Simulation summary

spinel CdIn2O4 by DFT (PBE) → conventional cell volume 812.6 Å³, number of atoms in the cell 56
RbPbSbBr2Cl4 (C2) by PET-MAD-S 1.6 (machine-learned potential) → conventional cell volume (Z = 2) 670.0 Å³
Ru7Co (Im-3m) by PET-OMat-S (machine-learned potential) → conventional cell volume 223.1 Å³, number of formula units Z 2
Cd3ZnTe2Se2 (Cmm2) by PET-OMAD-S (machine-learned potential) → conventional cell volume 472.3 Å³, number of formula units Z 2
Ga5P2As3 (I-4m2) by DFT (LDA) → conventional cell volume 421.6 Å³, number of formula units Z 2
KCu2NbSe4 (Ama2) by r2SCAN+rVV10 → conventional cell volume 808.6 Å³, number of formula units Z 4
cubic perovskite BaTiO3 by hybrid DFT (HSE06) → conventional cell volume (Z = 1) 62.85 Å³, volume per atom 12.57 Å³
Ta2W5 (C2/m) by DFT (PBEsol) → conventional cell volume 226.3 Å³, number of atoms in the cell 14